First-principles data

At the r2SCAN with HSE06 band edges level, Ge (110) contacted by Ni$_3$B (remark: this method failed its lab check) shows a Φ$_{Bn}$ of 0.58 eV and a Φ$_{Bp}$ of 0.07 eV.
At the r2SCAN with HSE06 band edges level, VCoSi on CdSe(0001) (remark: this method failed its lab check) shows a Φ$_{Bn}$ of -0.43 eV and a Φ$_{Bp}$ of 1.84 eV.